DFT results

We ran DFT (r2SCAN) on HfSc5N6 (space group C2/m, no. 12) and found that its net moment is 0.00 μB/formula unit.
When Y2Co3Ga9 (space group Cmcm) is calculated with DFT (r2SCAN), the total spin moment is 0.00 μB per formula unit.
When Cu2Au8Mn (space group C2/m, no. 12) is calculated with hybrid DFT (HSE06) (remark: another spin order may be lower), the net moment is 4.45 μB/formula unit.
When RuMo2P (space group C2/m, no. 12) is calculated with DFT (r2SCAN), the magnetic moment per formula unit is 0.00 μB.
We ran DFT (r2SCAN) on FeNbGe (space group P-62m, no. 189) and found that its magnetic moment is 0.00 μB per formula unit.
When Pd5TlAs (space group P4/mmm) is calculated with DFT (r2SCAN), the total magnetic moment is 0.00 μB per formula unit.
When CrLaSe2Cl (space group Cmcm, no. 63) is calculated with DFT (r2SCAN), the total spin moment is 0.00 μB per formula unit.
We ran DFT (r2SCAN) on Zn8MoMg (space group P-3m1, no. 164) and found that its total spin moment is 0.00 μB per formula unit.
When Ga2PbO4 (space group Ama2, no. 40) is calculated with r2SCAN+rVV10, the total magnetic moment is 0.00 μB per formula unit.
We ran DFT (r2SCAN) on NiCuO2 (space group C2/m, no. 12) (remark: other calculations of this phase find no net moment) and found that its total spin moment per formula unit is 1.0 μB.
When BeNaP (space group P63/mmc, no. 194) is calculated with HSE06+D3, the net magnetic moment is 0.00 μB/formula unit.
We ran N12-SX on UAsSe (space group I4/mmm, no. 139) (remark: another spin order may be lower) and found that its magnetic moment is 2.10 μB per formula unit.
When CuNi6Ir (space group P4/mmm, no. 123) is calculated with DFT (r2SCAN), the magnetic moment is 5.06 μB/formula unit.
We ran DFT (r2SCAN) on HfCuF6 (space group Fm-3m, no. 225) and found that its total spin moment per formula unit is 1.00 μB.
When Co5CuAl6 (space group Cmmm) is calculated with hybrid DFT (HSE06) (remark: other calculations of this phase find no net moment), the net moment is 4.16 μB per formula unit.
We ran r2SCAN+rVV10 on GaInN2 (space group Pna21, no. 33) and found that its total spin moment is 0.00 μB per formula unit.